DFT results

* InLi2O4Tl (I-4m2, tetragonal), temperature: 300: PET-OMAD, anharmonic (SCPH) (on a structure that the potential relaxed and DFT didn't) MLIP-based SCPH lowest static phonon frequency of the superlattice at room temperature 43 cm^-1, lowest cell-doubling ω_static (SCPH, 300 K, MLIP) 58 cm^-1, static SCPH frequency of the lowest zone-center optical mode (when polar) at room temperature using an MLIP 106 cm^-1, σ^A(300 K) from SCPH using an ML potential 0.32, vibrational contribution to the free energy at room temperature by SCPH with a machine-learned force field (MLFF) 14.1 meV per atom, SCPH stabilisation temperature with a machine-learned force field 0.0 K
* ordered Sn0.5Ge0.5Te (R-3m, rhombohedral), temperature: 300: PET-OMAD, anharmonic (SCPH) (on a structure that the potential relaxed and DFT didn't) MLIP-based SCPH lowest static phonon frequency of the superlattice at room temperature 31 cm^-1, lowest cell-doubling ω_static (SCPH, 300 K, MLIP) 37 cm^-1, static SCPH frequency of the lowest zone-center optical mode (when polar) at room temperature using an MLIP 39 cm^-1, σ^A(300 K) from SCPH using an ML potential 0.35, vibrational contribution to the free energy at room temperature by SCPH with a machine-learned force field (MLFF) -70.6 meV per atom
* CdI3K (Cmcm, orthorhombic), temperature: 300: PET-OMAD, anharmonic (SCPH) (on a structure that the potential relaxed and DFT didn't) MLIP-based SCPH lowest static phonon frequency of the superlattice at room temperature 17 cm^-1, lowest cell-doubling ω_static (SCPH, 300 K, MLIP) 17 cm^-1, vibrational contribution to the free energy at room temperature by SCPH with a machine-learned force field (MLFF) -88.5 meV per atom, SCPH stabilisation temperature with a machine-learned force field 0.0 K
* BaI3Li (Cmcm, orthorhombic), temperature: 300: PET-OMAD, anharmonic (SCPH) (on a structure that the potential relaxed and DFT didn't) MLIP-based SCPH lowest static phonon frequency of the superlattice at room temperature 17 cm^-1, lowest cell-doubling ω_static (SCPH, 300 K, MLIP) 20 cm^-1, vibrational contribution to the free energy at room temperature by SCPH with a machine-learned force field (MLFF) -77.9 meV per atom, SCPH stabilisation temperature with a machine-learned force field 0.0 K
* AgBa2Sb (Fm-3m, cubic), temperature: 300: PET-OMat, anharmonic (SCPH) (on a structure that the potential relaxed and DFT didn't) MLIP-based SCPH lowest static phonon frequency of the superlattice at room temperature 26 cm^-1, lowest cell-doubling ω_static (SCPH, 300 K, MLIP) 38 cm^-1, static SCPH frequency of the lowest zone-center optical mode (when polar) at room temperature using an MLIP 54 cm^-1, σ^A(300 K) from SCPH using an ML potential 0.29, vibrational contribution to the free energy at room temperature by SCPH with a machine-learned force field (MLFF) -94.7 meV per atom, SCPH stabilisation temperature with a machine-learned force field 0.0 K
* BeAl2SnAs4 (I-4), temperature: 300: PET-MAD, anharmonic (SCPH), on a structure that the potential relaxed and DFT didn't MLIP-based SCPH lowest static phonon frequency of the superlattice at room temperature 47 cm^-1, lowest cell-doubling ω_static (SCPH, 300 K, MLIP) 63 cm^-1, static SCPH frequency of the lowest zone-center optical mode (when polar) at room temperature using an MLIP 97 cm^-1, σ^A(300 K) from SCPH using an ML potential 0.18, vibrational contribution to the free energy at room temperature by SCPH with a machine-learned force field (MLFF) 2.0 meV per atom, SCPH stabilisation temperature with a machine-learned force field 0.0 K
* Ag2Pb3Se4 (R-3m), temperature: 300: PET-MAD, anharmonic (SCPH), on a structure that the potential relaxed and DFT didn't MLIP-based SCPH lowest static phonon frequency of the superlattice at room temperature 14 cm^-1, lowest cell-doubling ω_static (SCPH, 300 K, MLIP) 14 cm^-1, degree of anharmonicity at room temperature with zero-point vibrations included (SCPH, ML potential) 0.45, vibrational contribution to the free energy at room temperature by SCPH with a machine-learned force field (MLFF) -84.3 meV per atom, SCPH stabilisation temperature with a machine-learned force field 0.0 K, lattice anharmonicity σ at room temperature (SCPH with a machine-learned force field, zero-point effects omitted) 0.45
* Ba2F2Te (I4/mmm, tetragonal), temperature: 300: PET-OMAD, anharmonic (SCPH), on a structure that the potential relaxed and DFT didn't MLIP-based SCPH lowest static phonon frequency of the superlattice at room temperature 20 cm^-1, lowest cell-doubling ω_static (SCPH, 300 K, MLIP) 33 cm^-1, static SCPH frequency of the lowest zone-center optical mode (when polar) at room temperature using an MLIP 73 cm^-1, σ^A(300 K) from SCPH using an ML potential 0.31, vibrational contribution to the free energy at room temperature by SCPH with a machine-learned force field (MLFF) -41.9 meV per atom, SCPH stabilisation temperature with a machine-learned force field 0.0 K
* Al2As2Sn (Pnma, orthorhombic), temperature: 300: PET-MAD, anharmonic (SCPH), on a structure that the potential relaxed and DFT didn't MLIP-based SCPH lowest static phonon frequency of the superlattice at room temperature 18 cm^-1, lowest cell-doubling ω_static (SCPH, 300 K, MLIP) 18 cm^-1, degree of anharmonicity at room temperature with zero-point vibrations included (SCPH, ML potential) 0.19, vibrational contribution to the free energy at room temperature by SCPH with a machine-learned force field (MLFF) -9.9 meV per atom, SCPH stabilisation temperature with a machine-learned force field 0.0 K
* CdF4K2 (I4/mmm, tetragonal), temperature: 300: PET-OMAD, anharmonic (SCPH) (on a structure that the potential relaxed and DFT didn't) MLIP-based SCPH lowest static phonon frequency of the superlattice at room temperature -47 cm^-1, lowest cell-doubling ω_static (SCPH, 300 K, MLIP) -47 cm^-1, static SCPH frequency of the lowest zone-center optical mode (when polar) at room temperature using an MLIP 57 cm^-1, σ^A(300 K) from SCPH using an ML potential 0.53
* F3K (Pnnm, orthorhombic), temperature: 300: PET-OMAD, anharmonic (SCPH) (on a structure that the potential relaxed and DFT didn't) MLIP-based SCPH lowest static phonon frequency of the superlattice at room temperature 15 cm^-1, lowest cell-doubling ω_static (SCPH, 300 K, MLIP) 15 cm^-1, static SCPH frequency of the lowest zone-center optical mode (when polar) at room temperature using an MLIP 42 cm^-1, σ^A(300 K) from SCPH using an ML potential 0.49, vibrational contribution to the free energy at room temperature by SCPH with a machine-learned force field (MLFF) -22.3 meV per atom
* B1 strontium oxide, temperature: 300: PET-MAD, anharmonic (SCPH) (on a structure that the potential relaxed and DFT didn't) MLIP-based SCPH lowest static phonon frequency of the superlattice at room temperature 66 cm^-1, lowest cell-doubling ω_static (SCPH, 300 K, MLIP) 102 cm^-1, static SCPH frequency of the lowest zone-center optical mode (when polar) at room temperature using an MLIP 209 cm^-1, σ^A(300 K) from SCPH using an ML potential 0.22, vibrational contribution to the free energy at room temperature by SCPH with a machine-learned force field (MLFF) 0.6 meV per atom, SCPH stabilisation temperature with a machine-learned force field 0.0 K